When Ga8CoLu2 (P4/mmm) is calculated with DFT (r2SCAN), the occupation n_5d per Lu atom is 2.6, the mean energy of the filled lutetium 5d states measured from the Fermi level is -3.18 eV, the occupation n_4f per Lu atom is 14, the mean energy of the filled lutetium 4f states measured from the Fermi level is -4.94 eV, the occupation n_3d per Co atom is 8.0 and the mean energy of the filled cobalt 3d states measured from the Fermi level is -1.88 eV.
We ran DFT (r2SCAN) on PdIrTi2 (P4/mmm) and found that its occupation n_3d per Ti atom is 2.8, its mean energy of the filled titanium 3d states measured from the Fermi level is -2.24 eV, its occupation n_5d per Ir atom is 8.0, its mean energy of the filled iridium 5d states measured from the Fermi level is -3.32 eV, its occupation n_4d per Pd atom is 9.1 and its mean energy of the filled palladium 4d states measured from the Fermi level is -4.13 eV.
When Ba5H4S2 (R-3m) is calculated with r2SCAN+rVV10, the occupation n_5p per Ba atom is 6.0, the mean energy of the filled barium 5p states measured from the Fermi level is -13.97 eV, the occupation n_1s per H atom is 1.6, the mean energy of the filled hydrogen 1s states measured from the Fermi level is -3.51 eV, the occupation n_3p per S atom is 5.5 and the mean energy of the filled sulfur 3p states measured from the Fermi level is -2.96 eV.
When Sr6As3O2 (I4/mmm) is calculated with r2SCAN+rVV10, the occupation n_4s per As atom is 1.8, the mean energy of the filled arsenic 4s states measured from the Fermi level is -8.91 eV, the occupation n_4p per As atom is 4.8, the mean energy of the filled arsenic 4p states measured from the Fermi level is -0.71 eV, the occupation n_2p per O atom is 5.4 and the mean energy of the filled oxygen 2p states measured from the Fermi level is -2.30 eV.
We ran DFT (r2SCAN) on Sc5As2P2 (Cmce) and found that its occupation n_3d per Sc atom is 1.9, its mean energy of the filled scandium 3d states measured from the Fermi level is -2.58 eV, its occupation n_4s per As atom is 1.6, its mean energy of the filled arsenic 4s states measured from the Fermi level is -11.39 eV, its occupation n_4p per As atom is 4.1 and its mean energy of the filled arsenic 4p states measured from the Fermi level is -3.32 eV.
When C14H13AuCl2N4O2 (P-1) is calculated with r2SCAN+rVV10, the occupation n_2p per N atom is 3.6, the occupied N 2p band centre relative to the VBM is -4.63 eV, the occupation n_1s per H atom is 0.7, the occupied H 1s band centre relative to the VBM is -5.69 eV, the occupation n_3p per Cl atom is 5.5 and the occupied Cl 3p band centre relative to the VBM is -2.19 eV.
When Pt2Ni2V (C2/c) is calculated with DFT (r2SCAN), the occupation n_3d per V atom is 3.8, the mean energy of the filled vanadium 3d states measured from the Fermi level is -2.43 eV, the occupation n_3d per Ni atom is 8.8, the mean energy of the filled nickel 3d states measured from the Fermi level is -1.79 eV, the occupation n_5d per Pt atom is 8.9 and the mean energy of the filled platinum 5d states measured from the Fermi level is -4.09 eV.
We ran DFT (r2SCAN) on LaCm2N3 (C2/m) and found that its occupation number n_5f per Cm atom is 7.1, its centre of gravity of the filled curium 5f states with respect to the Fermi energy is -2.53 eV, its occupation n_2p per N atom is 4.0 and its mean energy of the filled nitrogen 2p states measured from the Fermi level is -2.33 eV.
We ran r2SCAN+rVV10 on InTl3Sb2Se6 (C2/m) and found that its occupation n_5s per Sb atom is 1.9, its occupied Sb 5s band centre relative to the VBM is -8.16 eV, its occupation n_5p per Sb atom is 2.4, its occupation n_4p per Se atom is 4.5 and its occupied Se 4p band centre relative to the VBM is -2.64 eV.
We ran DFT (r2SCAN) on CaMgAu (I4/mmm) and found that its occupation n_5d per Au atom is 9.8 and its mean energy of the filled gold 5d states measured from the Fermi level is -4.86 eV.
We ran r2SCAN+rVV10 on Ba2Sb2O2Se3 (C2/m) and found that its occupation n_2p per O atom is 5.1, its occupied O 2p band centre relative to the VBM is -3.53 eV, its occupation n_4p per Se atom is 4.8 and its occupied Se 4p band centre relative to the VBM is -2.30 eV.
When Bi4GdO8 (Cm) is calculated with DFT (r2SCAN), the occupation n_6p per Bi atom is 1.3, the mean energy of the filled bismuth 6p states measured from the Fermi level is -4.45 eV, the occupation n_2p per O atom is 5.0 and the mean energy of the filled oxygen 2p states measured from the Fermi level is -3.17 eV.
We ran DFT (r2SCAN) on Ga4NiCoSc2 (Amm2) and found that its occupation n_4s per Ga atom is 1.1, its mean energy of the filled gallium 4s states measured from the Fermi level is -6.79 eV, its occupation n_4p per Ga atom is 2.4 and its mean energy of the filled gallium 4p states measured from the Fermi level is -3.21 eV.
When Sn4Rh2EuCa (Amm2) is calculated with DFT (r2SCAN), the occupation n_5s per Sn atom is 1.4, the mean energy of the filled tin 5s states measured from the Fermi level is -7.67 eV, the occupation n_5p per Sn atom is 2.7 and the mean energy of the filled tin 5p states measured from the Fermi level is -3.01 eV.
We ran DFT (r2SCAN) on CaAg3F6 (Cmmm) and found that its occupation n_4d per Ag atom is 9.7, its occupied Ag 4d band centre relative to the VBM is -1.75 eV, its occupation n_2p per F atom is 5.7 and its occupied F 2p band centre relative to the VBM is -3.87 eV.
When SbBr3 (Pnma) is calculated with r2SCAN+rVV10, the occupation n_5s per Sb atom is 1.9, the occupied Sb 5s band centre relative to the VBM is -7.44 eV, the occupation n_5p per Sb atom is 2.2, the occupation n_4p per Br atom is 5.3 and the occupied Br 4p band centre relative to the VBM is -1.55 eV.